DFT-r2SCAN run on orthorhombic Hf₃Os intermetallic in #71 finished: unit-cell volume (8 atoms) = 155.5 Å³
DFT-r2SCAN run on tetragonal Ba₂In₂O₅ (barium indate) in #98 finished: unit-cell volume (Z = 4) = 600.5 Å³
PET-OMat-S (machine-learned potential) run on CoPdZrSi2 in F222 finished: unit-cell volume = 886.7 Å³, number of atoms in the cell = 60
DFT-PBE run on LaIr5B4 in P2/m finished: unit-cell volume (10 atoms) = 129.1 Å³
PET-OMat-S (machine-learned potential) run on Sn in P4/nmm finished: unit-cell volume (2 atoms) = 58.77 Å³
r2SCAN+rVV10 run on La4SnBiTe2 in P2/m finished: unit-cell volume (8 atoms) = 280.5 Å³, volume per atom = 35.06 Å³
PET-MAD-S 1.6 (machine-learned potential) run on CuAu-ordered InGaP2 in P-4m2 finished: unit-cell volume = 91.47 Å³, number of formula units Z = 1
DFT-r2SCAN run on orthorhombic titanium iron cobalt silicide (Ti₂FeCoSi) in #44 finished: unit-cell volume (Z = 2) = 135.5 Å³
DFT-PBEsol run on orthorhombic thallium tantalum oxide (TlTaO₃) in #57 (remark: doubtful) finished: unit-cell volume (20 atoms) = 353.7 Å³, volume per atom = 17.68 Å³
DFT-r2SCAN run on La4Ni3Rh in Pmm2 finished: unit-cell volume = 183.8 Å³, number of atoms in the cell = 8
r2SCAN+D3(BJ) run on AgGaSTe in P3m1 finished: unit-cell volume = 187.6 Å³, number of formula units Z = 2
DFT-PBE run on rhombohedral cobalt gold silicide (CoAuSi₄) in #166 finished: unit-cell volume (hexagonal axes, Z = 3) = 276.2 Å³
DFT-r2SCAN run on orthorhombic K₂RbSeF in #33 finished: unit-cell volume (20 atoms) = 565.4 Å³
r2SCAN+U run on orthorhombic Sr₂FeO₅B in #46 finished: unit-cell volume = 433.8 Å³, number of formula units Z = 4
DFT-r2SCAN run on Hf2V3Cu in R-3m finished: unit-cell volume (hexagonal axes) = 283.8 Å³, number of atoms in the cell = 18
r2SCAN+D3(BJ) run on orthorhombic SiI₃At in #31 finished: unit-cell volume = 444.9 Å³, number of atoms in the cell = 10, volume per atom = 44.49 Å³
N12 run on chalcopyrite-type zinc tin antimonide finished: unit-cell volume = 501.0 Å³, number of formula units Z = 4
DFT-PBE run on PdNi7Ge4Si4 in Pm finished: unit-cell volume = 213.6 Å³, number of atoms in the cell = 16
DFT-r2SCAN run on monoclinic LiAsSe₂ in #9 finished: unit-cell volume = 364.3 Å³, number of atoms in the cell = 16
DFT-PBE run on orthorhombic Zr₂FeAl intermetallic in #57 finished: unit-cell volume (16 atoms) = 289.3 Å³
DFT-r2SCAN run on trigonal titanium chromium arsenide (TiCrAs₂) in #164 finished: unit-cell volume = 68.20 Å³, number of formula units Z = 1
DFT-r2SCAN run on trigonal thallium chromium telluride (TlCrTe₂) in #164 finished: unit-cell volume = 116.4 Å³, number of atoms in the cell = 4
DFT-r2SCAN run on cubic barium scandium titanium oxide (Ba₂ScTiO₆) in #225 finished: unit-cell volume (Z = 4) = 547.4 Å³
DFT-HSE06 run on tetragonal CdBeSi₂As₄ in #121 finished: unit-cell volume = 339.4 Å³, number of atoms in the cell = 16
EAM (force field) run on trigonal Co₁₀NiCu intermetallic in #156 finished: unit-cell volume = 134.0 Å³, number of formula units Z = 1, volume per atom = 11.17 Å³
PET-OMAD-S (machine-learned potential) run on hexagonal Mg₂PtAl intermetallic in #194 finished: unit-cell volume (Z = 2) = 140.5 Å³, volume per atom = 17.56 Å³
DFT-HSE06 run on rhombohedral strontium vanadium fluoride (SrVF₆) in #166 finished: unit-cell volume (hexagonal axes, 24 atoms) = 310.9 Å³
DFT (LDA) run on CoPdSn4 in P4/mmm finished: unit-cell volume = 120.9 Å³, number of atoms in the cell = 6
HISS+SOC run on L12 TaCo3 in Pm-3m finished: unit-cell volume = 45.48 Å³, number of atoms in the cell = 4
DFT-r2SCAN run on rhombohedral barium rhodium iridium oxide (Ba₃Rh₂IrO₉) in #166 finished: unit-cell volume (hexagonal axes) = 626.4 Å³, number of atoms in the cell = 45
DFT-PBE run on trigonal ordered Cs₀.₅Li₁.₅S in #164 finished: unit-cell volume = 204.0 Å³, number of atoms in the cell = 6
DFT-r2SCAN run on rhombohedral Ti₂CO in #166 finished: unit-cell volume (hexagonal axes, Z = 3) = 119.9 Å³